LaCuNb2O7Cl (space group #55) / r2SCAN+U / volume: 14.8 Å³/atom